Q: What does DFT-r2SCAN give for BiHf₂InNi₂ (I4̄2d)?
A: The mh* (ab plane) is 0.74 m₀ and the mh* along c is 0.75 m₀.